NaWO<sub>3</sub> (sodium tungsten oxide) (space group Pm-3m, No. 221) was studied in r2SCAN+U, where its 400–700 nm absorption cross section per volume of a sphere in water in the small-particle limit equals 43 μm²/μm³ and its 700–1350 nm absorption cross section per volume of a sphere in water in the small-particle limit equals 12 μm²/μm³.